DFT results

1. tetragonal SrCuCl4 (strontium copper chloride) (space group I4/mcm, tetragonal): LDA (remark: not the ground state) net magnetic moment 0.00 μB/atom